Simulation summary

According to r2SCAN shifted to the HSE06 gap, K2Np3O8(TeO3)2 in P-1 has a refractive index at long wavelengths of 1.90, an electronic permittivity of 3.63, a refractive index at 589 nm of 1.95, a birefringence at long wavelengths of 0.114, a birefringence at 589 nm of 0.130 and a Abbe number of 26. At the r2SCAN+U shifted to the HSE06 gap level, Ba5Y8Co4O21 in I4/m shows a refractive index at long wavelengths of 2.01, an electronic permittivity of 4.06, a refractive index at 589 nm of 2.06, a birefringence at long wavelengths of 0.029, a birefringence at 589 nm of 0.034 and a Abbe number of 33.